Computed values

Sr2Pb3O8 (C2/m) by r²SCAN → cell volume (26 atoms) 426.7 Å³
chalcopyrite silver gallium sulfide by r²SCAN → unit cell volume (16 atoms) 343.8 Å³, volume per atom 21.49 Å³
monoclinic ZrO2 (P21/c) by rigid-ion Morse (force field) → cell volume 141.6 Å³, number of atoms in the cell 12
In(SeH)Se (Cc, No. 9) by r2SCAN+rVV10 → cell volume 389.4 Å³, number of atoms in the cell 16, volume per atom 24.34 Å³
Yb2Ni3B6 (Cmmm) by r²SCAN → cell volume V 225.1 Å³, number of atoms in the cell 22
Ge2IBr3 (C2/m) by r2SCAN+rVV10 → volume of the unit cell 756.2 Å³, number of formula units Z 4
LaGdUO6 (C2/m, No. 12) by r²SCAN → cell volume V 496.8 Å³, number of formula units Z 4
Au2SnBi (Amm2, No. 38) by PET-MAD-S 1.6 (machine-learned potential) → cell volume (Z = 2) 193.9 Å³
ScTiIr2 (Fm-3m, No. 225) by r²SCAN → unit cell volume (Z = 4) 252.2 Å³
Sn4Ge7Si (P3m1, No. 156) by r²SCAN → conventional cell volume (Z = 1) 318.4 Å³, volume per atom 26.53 Å³
RhTeCl (C2/m, No. 12) by r2SCAN+rVV10 → unit cell volume (Z = 4) 279.2 Å³
LiRuBr4 (I-4) by SCAN+rVV10 → cell volume V (Z = 2) 358.4 Å³
RbY2InS4 (P-6m2, No. 187) by BEEF-vdW → volume of the unit cell (Z = 1) 218.1 Å³, volume per atom 27.26 Å³
Ca4Te3O (Pm-3m, No. 221) by PET-MAD-S 1.6 (machine-learned potential) → cell volume (8 atoms) 230.6 Å³, volume per atom 28.83 Å³
CuHgTeI (Pmc21) by r2SCAN+rVV10 → unit cell volume 245.0 Å³, number of formula units Z 2
Zn2TeSe (R3m, No. 160) by r²SCAN → volume of the conventional unit cell (hexagonal axes) 307.7 Å³, number of atoms in the cell 12, volume per atom 25.64 Å³
indium phosphate (P3121, No. 152) by GGA-PBEsol → volume of the unit cell (Z = 3) 253.2 Å³
scandium disilicide (Cmmm, No. 65) by r²SCAN → unit cell volume (Z = 8) 406.3 Å³
KTiO2 (R-3m, No. 166) by r²SCAN → cell volume V (hexagonal axes) 151.0 Å³, number of formula units Z 3
AuAlSe2 (R-3m, No. 166) by vdW-DF2 → cell volume (hexagonal axes, 12 atoms) 306.0 Å³, volume per atom 25.50 Å³
Al2NP (P3m1) by PET-OMAD-S (machine-learned potential) → unit cell volume (4 atoms) 59.90 Å³
strontium gallium tantalate (P4/mbm, No. 127) by GGA-PBEsol → volume of the unit cell (Z = 2) 244.2 Å³
KAg2BiCl6 (R-3, No. 148) by GGA-PBEsol → volume of the conventional unit cell (hexagonal axes) 903.1 Å³, number of formula units Z 3
Sc2SnN (P63/mmc, No. 194) by r2SCAN+SOC → cell volume V 135.4 Å³, number of atoms in the cell 8, volume per atom 16.93 Å³
NbNi5 (P-62m, No. 189) by OFR2 → unit cell volume (Z = 1) 68.47 Å³, volume per atom 11.41 Å³
TaNbNi4 (P-3m1, No. 164) by r²SCAN → unit cell volume 151.7 Å³, number of formula units Z 2
Sn3GeO8 (Immm, No. 71) by r2SCAN+rVV10 → unit-cell volume 271.2 Å³, number of atoms in the cell 24
lead hafnate (C2/m, No. 12) by GGA-PBEsol → conventional cell volume 300.9 Å³, number of atoms in the cell 20
ZnGeAsP (I212121, No. 24) by HSEsol → volume of the conventional unit cell 332.8 Å³, number of formula units Z 4
Ca2Pt2Sn (Immm, No. 71) by BEEF-vdW → unit-cell volume (Z = 2) 235.5 Å³
CuAlSeS (Cc) by r²SCAN → cell volume 318.6 Å³, number of formula units Z 4
InBi (P4/mmm) by GGA-PBEsol → cell volume (Z = 1) 57.27 Å³